Computed values

[r²SCAN+rVV10] hafnium zirconium oxide glass (Zr/(Hf+Zr) = 0.17) (remark: a learned potential made the glass; this method failed its lab check; its conductivities tend to be low): Allen-Feldman thermal conductivity at 300 K = 0.867 W/(m K), thermal diffusivity at 300 K = 0.341 mm²/s